First-principles data

With r2SCAN meta-GGA, we obtain for an A15 Nb$_{3}$Bi(210) slab a work function φ of 4.02 eV.
With r2SCAN meta-GGA, we obtain for a NbGa$_{3}$(101) slab [I4/mmm, tetragonal] (Ga-terminated, with Nb beneath) a work function φ of 4.49 eV.
With r2SCAN meta-GGA, we obtain for a (010) film of ReFeP (about 8 Å thick, with Co for the outermost Fe) a work function φ of 5.02 eV.
With r2SCAN meta-GGA, we obtain for a Co$_{2}$NiGa$_{3}$(10$\bar{1}$0) slab [P$\bar{3}$m1, trigonal] (t$_{film}$ = 3.5 Å) (remark: doubtful) a work function φ of 4.45 eV.
Calculations on a Fe$_{2}$Ni$_{5}$(010) slab [C2/c, monoclinic] with r2SCAN meta-GGA yield a work function φ of 4.66 eV.
With MGGAC, we obtain for a NbNi$_{4}$(001) slab [Imma, orthorhombic] (t$_{film}$ = 12.2 Å) a work function φ of 4.86 eV.
Calculations on a TiRuRhGa(111) slab [F$\bar{4}$3m, cubic] (terminated by half a layer of Rh, with Ti beneath) with r2SCAN meta-GGA yield a work function φ of 4.03 eV.
Calculations on the (10-10) surface of HoCo3Cu2 [P6/mmm] (ending in Cu over 2 Co) with r2SCAN meta-GGA yield a work function φ of 4.41 eV.
With r²SCAN+SOC, we obtain for the (101) surface of Ca5Zn4Ga [P4/mmm] (14.2 Å film) a work function φ of 3.20 eV.
Calculations on a Ba$_{3}$O$_{2}$Br(11$\bar{1}$) slab [P2$_{1}$/m, monoclinic] with r2SCAN meta-GGA yield a work function φ of 1.97 eV.
Calculations on a SrPt$_{3}$Al$_{2}$(10$\bar{1}$0) slab [P6/mmm, hexagonal] (terminated by half a layer of SrPt, with Al beneath) with r2SCAN meta-GGA yield a work function φ of 3.00 eV.
With optB88-vdW, we obtain for a (001) film of TiPd2 (about 9 Å thick, with Au for the outermost Pd) a work function φ of 5.41 eV.
With r2SCAN meta-GGA, we obtain for the (11-22) surface of Zr5Pb3O [P63/mcm] (ending in Zr2Pb over 2 Pb) a work function φ of 3.74 eV.
Calculations on an ordered TiGe$_{0.25}$Si$_{0.75}$(001) slab [P2$_{1}$/m, monoclinic] (Ti-terminated, with Si beneath) with r2SCAN meta-GGA yield a work function φ of 2.93 eV.
With r2SCAN meta-GGA, we obtain for a Sc$_{4}$ZnC$_{2}$Bi(11$\bar{2}$0) slab [P$\bar{6}$m2, hexagonal] (t$_{film}$ = 8.4 Å) a work function φ of 2.84 eV.
With r2SCAN meta-GGA, we obtain for a Ti$_{2}$MoFe$_{4}$Sn(102) slab [P4/mmm, tetragonal] a work function φ of 3.95 eV.